{"compound": "potassium silver zinc chloride (K2AgZnCl5)", "space_group": "Cmc21", "method": "r²SCAN+rVV10", "volume [Å³/atom]": 25}
{"compound": "nickel copper germanide (Ni12CuGe3)", "space_group": "P4/mmm", "method": "r²SCAN", "states at the Fermi level per eV per atom of its element (Ni 3d)": 0.87, "states at the Fermi level per eV per atom of its element (Cu 3d)": 0.40, "states at the Fermi level per eV per atom of its element (Ge 4s)": 0.072, "states at the Fermi level per eV per atom of its element (Ge 4p)": 0.15}
{"compound": "copper magnesium oxide (CuMg2O3)", "space_group": "C2/m", "method": "r²SCAN shifted to the HSE06 gap", "onset of direct absorption at 1 per μm [eV]": 3.60, "calculated onset above band gap [eV]": 0.14, "onset of direct absorption at 10 per μm [eV]": 3.69, "direct absorption at 589 nm [per μm]": 0.00, "efficiency of an ideal solar cell 0.5 μm thick by direct absorption [%]": 0.8}
{"compound": "lanthanum tungsten oxide (La6WO12)", "space_group": "R-3", "system": "600 K", "method": "r²SCAN", "lattice thermal conductivity [W/(m K)]": 2.0, "isotopically pure lattice thermal conductivity [W/(m K)]": 2.0, "lattice thermal conductivity in 100 nm grains [W/(m K)]": 1.7, "lattice thermal diffusivity [mm²/s]": 0.82, "isochoric heat capacity [MJ/(m³ K)]": 2.46, "heat capacity weighted anharmonic linewidth percent of frequency": 6.3}
{"compound": "epsilon-Ag3Sn", "method": "r²SCAN", "resistivity times mean free path along worst axis [×10⁻¹⁶ Ω m²]": 14.6}
{"compound": "La4Mg7Ge6", "space_group": "C2/m", "system": "(100) surface, ending in half a plane of Mg over Mg and Mg", "method": "r²SCAN", "surface energy [J/m2]": 0.9}
{"compound": "α-AgI3O8", "system": "Cu(i) defect", "method": "HSE06", "transition level above valence band (+2/+1) [eV]": 0.68, "transition level below conduction band (+2/+1) [eV]": 3.04, "transition level above valence band (+1/-1) [eV]": 2.11, "transition level below conduction band (+1/-1) [eV]": 1.61}
{"compound": "Ba5Sr3Ni2 intermetallic", "space_group": "Ibam", "method": "r²SCAN", "nearest neighbours (Ba–Ni) [Å]": 2.94, "nearest neighbours (Sr–Ni) [Å]": 2.98, "nearest neighbours (Ba–Ba) [Å]": 4.24}
{"compound": "calcium pyrotantalate", "space_group": "C2/m", "system": "holes in the valence band", "method": "HSE06 + SOC", "Seebeck coefficient at 900 K (doping 1e+18 per cm³) [μV/K]": 860, "Seebeck coefficient at 900 K (doping 1e+19 per cm³) [μV/K]": 662, "Seebeck coefficient at 900 K (doping 1e+20 per cm³) [μV/K]": 464, "Seebeck coefficient at 900 K (doping 1e+21 per cm³) [μV/K]": 271}
{"compound": "dichromium pentoxide", "space_group": "P-1", "method": "r²SCAN", "mean field temperature [K]": 265, "Curie Weiss temperature [K]": -102, "magnon bandwidth [meV]": 201, "fastest magnon speed [km/s]": 39, "slowest magnon speed [km/s]": 11, "measured": "Cr2O5 (phase not stated): Curie-Weiss temperature = -140 K"}
{"compound": "lithium yttrium protactinium selenide (LiYPaSe4)", "space_group": "Imma", "method": "r²SCAN+rVV10", "mean electron mass [m_e]": 1.20}
{"compound": "MgAg4Sn intermetallic", "space_group": "F-43m", "method": "MACE-MPA-0 (machine-learned potential)", "bulk modulus [GPa]": 62}
{"compound": "lithium lanthanum iron oxide (LiLa2FeO6)", "space_group": "R-3", "method": "HSE06", "sizes of the largest moments within atomic spheres (Fe) [μB]": 2.66}
{"compound": "Ba2Cu2TeSF2", "space_group": "P4mm", "method": "r²SCAN", "energy of formation [eV/atom]": -2.2}
{"compound": "RhGa", "space_group": "P213", "system": "+2% biaxial strain in the (001) plane, other dimensions held", "method": "r²SCAN", "mean distance to the nearest neighbour [Å]": 2.539, "shortest distance from Ga to its first shell of neighbours [Å]": 2.539, "longest distance from Ga to its first shell of neighbours [Å]": 3.046}
{"compound": "TlFeBr3", "space_group": "Pnma", "method": "HSE06", "sizes of the largest moments within atomic spheres (Fe) [μB]": 3.61}